band alignment (HSE06, as a correction to r2SCAN) predicts that a Zr₃SiO₈(112) slab (I-42m) (against: GaAs) (remark: from the mean of two faces 1.0 eV apart) has a HSE06 conduction band offset relative to GaAs of 0.96 eV, a HSE06 hole injection barrier from GaAs of 3.34 eV and a HSE06 min(CBO, VBO) vs. GaAs of 0.96 eV.